Calculated properties

CdCrCsF₆ in Imma by PBE+U => total magnetic moment 0.00 μB/formula unit
Ba₂InNaTe₃ in R3m by DFT (r2SCAN) => net moment 0.00 μB/formula unit